Formula	Space group	Theory	Result
La2Co5AlB2	P4/mbm	r²SCAN	E_hull 228 meV atom⁻¹; E_coh 4.86 eV per atom; electronic density of states at the Fermi level N(EF) 0.28 per eV per atom; unrenormalised electronic heat capacity coefficient 6.7 mJ/(mol K²); ρ_calc 7.67 g cm⁻³
TiRuAl2	P-6m2	PBEsol+DMFT	γ 5.920 mJ/(mol K²)
V2SiMoC4	P3m1	PBEsol+DMFT	γ 10.344 mJ/(mol K²)
SrY2Te4	C2/m	a learned potential, harmonic, on a structure that the potential relaxed and DFT didn't	MLIP ratio of the top to the bottom of the first phonon gap (1 if gapless) 1; zero-point energy from a machine-learned potential 20.5 meV atom⁻¹; vibrational entropy at 298 K from a machine-learning potential 303.8 J/(mol K)